Crystal, Space group, Case, Theory, Result
monoclinic HfZrSe₂Te₂, "C2/m, monoclinic", -1.6% biaxial strain in the (100) plane, rVV10, minimum optical phonon frequency ω_min at the Γ point (imaginary modes negative) 56.74 cm⁻¹
tetragonal Au₃AsTe₄, "I-42m, tetragonal", +2.25% biaxial strain in the (001) plane, DFT (r2SCAN), minimum optical phonon frequency ω_min at the Γ point (imaginary modes negative) 21.98 cm⁻¹
tetragonal NbPd₂Al, "P4/mmm, tetragonal", -, MACE-MPA-0 (machine-learned potential), minimum optical phonon frequency ω_min at the Γ point (imaginary modes negative) 102.9 cm⁻¹
Ta2Ir5Fe, Amm2, -, PET-OMat-S (machine-learned potential), minimum optical phonon frequency ω_min at the Γ point (imaginary modes negative) 85.92 cm⁻¹
RbAg2H3, Immm, -, DFT-PBEsol, minimum optical phonon frequency ω_min at the Γ point (imaginary modes negative) -570.6 cm⁻¹
wurtzite GaP, -, "+1.5% biaxial strain in the (11-20) plane, other dimensions held", DFT-PBEsol, minimum optical phonon frequency ω_min at the Γ point (imaginary modes negative) 77.31 cm⁻¹
monoclinic TlAuI₂, "C2/m, monoclinic", -, B1WC, minimum optical phonon frequency ω_min at the Γ point (imaginary modes negative) 28.06 cm⁻¹
trigonal TaNb₃C₂P₂, "P3m1, trigonal", -, DFT (r2SCAN), minimum optical phonon frequency ω_min at the Γ point (imaginary modes negative) 110.1 cm⁻¹
rhombohedral MgGeN₂, "R-3m, rhombohedral", -, PET-MAD-S 1.6 (machine-learned potential), minimum optical phonon frequency ω_min at the Γ point (imaginary modes negative) 167.0 cm⁻¹
CsRbKSb, F-43m, -, DFT (r2SCAN), minimum optical phonon frequency ω_min at the Γ point (imaginary modes negative) 48.68 cm⁻¹
Y3Pt2Zn, P4/mmm, on the lattice of Y3Co2Zn, hybrid DFT (HSE06), minimum optical phonon frequency ω_min at the Γ point (imaginary modes negative) 60.03 cm⁻¹
delafossite AgInO₂, "R-3m, rhombohedral", +1.2% uniaxial strain along [1-100], HSEsol, minimum optical phonon frequency ω_min at the Γ point (imaginary modes negative) 84.64 cm⁻¹
LiHSe, Cc, +0.8% uniaxial strain along [001], DFT-PBEsol, minimum optical phonon frequency ω_min at the Γ point (imaginary modes negative) 73.48 cm⁻¹
tetragonal CrCoAl, "I4mm, tetragonal", -, DFT-PBEsol, minimum optical phonon frequency ω_min at the Γ point (imaginary modes negative) 248.0 cm⁻¹
trigonal SiGe, "P-3m1, trigonal", -, DFT-PBEsol, minimum optical phonon frequency ω_min at the Γ point (imaginary modes negative) 60.14 cm⁻¹
monoclinic Hf₅Te, "C2/m, monoclinic", -, DFT (r2SCAN), minimum optical phonon frequency ω_min at the Γ point (imaginary modes negative) 64.94 cm⁻¹
monoclinic Ca₆Se₃O₂, "C2/m, monoclinic", -, DFT (r2SCAN), minimum optical phonon frequency ω_min at the Γ point (imaginary modes negative) 69.02 cm⁻¹
hexagonal LiBa₂AgP₂, "P-6m2, hexagonal", -, vdW-DF-cx, minimum optical phonon frequency ω_min at the Γ point (imaginary modes negative) 71.90 cm⁻¹
Ba2CuZn, R3m, at 4.5 GPa, DFT-PBEsol, minimum optical phonon frequency ω_min at the Γ point (imaginary modes negative) 75.70 cm⁻¹
MgNi, P4/mmm, -, DFT (LDA), minimum optical phonon frequency ω_min at the Γ point (imaginary modes negative) 281.6 cm⁻¹
tetragonal Fr₂KSbH₂F₄, "I4/mmm, tetragonal", -, PET-MAD-S 1.6 (machine-learned potential), minimum optical phonon frequency ω_min at the Γ point (imaginary modes negative) -94.73 cm⁻¹
monoclinic Sn₅Si₃, "Cm, monoclinic", -, DFT-PBEsol, minimum optical phonon frequency ω_min at the Γ point (imaginary modes negative) 37.04 cm⁻¹
chalcopyrite CdSnP₂, -, +1.5% shear strain between [110] and [001], hybrid DFT (HSE06), minimum optical phonon frequency ω_min at the Γ point (imaginary modes negative) 62.47 cm⁻¹
Ag2CuAl, P2/m, -, PET-OMat-S (machine-learned potential), minimum optical phonon frequency ω_min at the Γ point (imaginary modes negative) 30.30 cm⁻¹
Ni2AuGa, P4/mmm, -1.2% biaxial strain in the (001) plane, PET-OMat-S (machine-learned potential), minimum optical phonon frequency ω_min at the Γ point (imaginary modes negative) 94.67 cm⁻¹
anosovite-type Ta₃N₅, -, +0.75% biaxial strain in the (010) plane, DFT-PBEsol, minimum optical phonon frequency ω_min at the Γ point (imaginary modes negative) 83.99 cm⁻¹; mean phonon thermal conductivity κ_ph at a temperature of 300 K 12.09 W m-1 K-1; average lattice thermal conductivity of the isotopically pure crystal at 300 K 12.09 W m-1 K-1
TiB3N4, Pm, -, DFT-PBEsol, minimum optical phonon frequency ω_min at the Γ point (imaginary modes negative) 201.9 cm⁻¹
kotulskite (PdTe), P63/mmc, -2.25% uniaxial strain along [0001], AM05, minimum optical phonon frequency ω_min at the Γ point (imaginary modes negative) 67.72 cm⁻¹
trigonal SrLaAg₂Sb₂, "P-3m1, trigonal", on the lattice of SrLaPd2Sb2, SevenNet-l3i5 (machine-learned potential), minimum optical phonon frequency ω_min at the Γ point (imaginary modes negative) 57.18 cm⁻¹
MgZnSn2As4, Pc, on the lattice of MgZnGe2As4, PET-OMat-S (machine-learned potential), minimum optical phonon frequency ω_min at the Γ point (imaginary modes negative) 29.11 cm⁻¹
Pb3SrNb2O9, P-3m1, on the lattice of Ba3SrNb2O9, DFT-PBEsol, minimum optical phonon frequency ω_min at the Γ point (imaginary modes negative) -151.5 cm⁻¹
rhombohedral RbLuTe₂, "R-3m, rhombohedral", -, PET-OMAD-S+D3(BJ) (machine-learned potential), minimum optical phonon frequency ω_min at the Γ point (imaginary modes negative) 72.10 cm⁻¹